Co₃NiPtCu (C2), transition: Curie by PBE force theorem → Curie–Weiss temperature from the magnetic force theorem 1236 K, spin-wave bandwidth (magnetic force theorem) 452 meV, force-theorem spin wave stiffness coefficient 683 meV Å²
Fe₂Ga₉ (I4/mmm), transition: Néel by PBE force theorem → Curie–Weiss temperature from the magnetic force theorem 109 K
CoRh9 (C2/m), transition: Néel by PBE force theorem → Curie–Weiss temperature from the magnetic force theorem -66 K, spin-wave bandwidth (magnetic force theorem) 63 meV, spin-wave velocity c from force-theorem calculations 20.4 km/s
Co6Zn (R-3), transition: Curie by LDA force theorem → Curie–Weiss temperature from the magnetic force theorem 1132 K, spin-wave bandwidth (magnetic force theorem) 561 meV, force-theorem spin wave stiffness coefficient 502 meV Å²
Mn4Bi3Sb (P-6m2), transition: Curie by PBE force theorem → Curie–Weiss temperature from the magnetic force theorem 673 K, spin-wave bandwidth (magnetic force theorem) 130 meV, force-theorem spin wave stiffness coefficient 548 meV Å²
Sc₂MnCo₃ (R-3m), transition: Curie by PBE force theorem → Curie–Weiss temperature from the magnetic force theorem 920 K, spin-wave bandwidth (magnetic force theorem) 578 meV, force-theorem spin wave stiffness coefficient 574 meV Å²
LiMn3Fe2S6 (C2), transition: Curie by PBE force theorem → Curie–Weiss temperature from the magnetic force theorem -1496 K
MnCoNiGe (F-43m), transition: Curie by PBE force theorem → Curie–Weiss temperature from the magnetic force theorem 613 K, spin-wave bandwidth (magnetic force theorem) 316 meV, force-theorem spin wave stiffness coefficient 255 meV Å²
CsNiCl3 (P63/mmc), transition: Néel by PBE force theorem → Curie–Weiss temperature from the magnetic force theorem -64 K; vs measured: Curie-Weiss temperature = -69 K (magnetic susceptibility)
CuFeF6 (P21/c), transition: Curie by PBE force theorem → Curie–Weiss temperature from the magnetic force theorem -165 K, spin-wave bandwidth (magnetic force theorem) 559 meV, force-theorem spin wave stiffness coefficient 1010 meV Å²
NiMnF₆ (R-3), transition: Curie by PBE force theorem → Curie–Weiss temperature from the magnetic force theorem -105 K; vs measured: Curie-Weiss temperature = 44 K (LiSbF6 type)
hexagonal MnFeP (P-62m), transition: Curie by PBE force theorem → Curie–Weiss temperature from the magnetic force theorem 1092 K, spin-wave bandwidth (magnetic force theorem) 506 meV, force-theorem spin wave stiffness coefficient 336 meV Å²